MgHgCd₂S₄ (Pmn2₁) | r2SCAN+rVV10 | cell volume V (16 atoms) 392.0 Å³ | volume per atom 24.50 Å³
La2BiSbO8 (I-4) | HSE06 | cell volume (Z = 2) 350.6 Å³ | volume per atom 14.61 Å³
Li₂AlBS₄ (I4̄) | r²SCAN | conventional cell volume 277.8 Å³ | number of atoms in the cell 16
Al6TeSe2S3 (P3m1) | r2SCAN+D4 | cell volume V (12 atoms) 293.0 Å³
Ba₂SnSiGe₂ (Pc) | PBEsol | unit cell volume (12 atoms) 342.1 Å³
Bi₂Hg₃S₂Cl₈ (C2/m) | r²SCAN | volume of the unit cell 821.7 Å³ | number of atoms in the cell 30
CaIrRuGe₂ (I4̄m2) | optB88-vdW | unit cell volume 185.6 Å³ | number of formula units Z 2 | volume per atom 18.56 Å³
GeNb₂S₄ (Pmma) | r2SCAN+rVV10 | unit-cell volume (14 atoms) 263.3 Å³